Computed values

[r²SCAN] B1 Pt2(0001) surface (P63/mmc), top layer Pt, then B: E_surf = 1.60 J m-2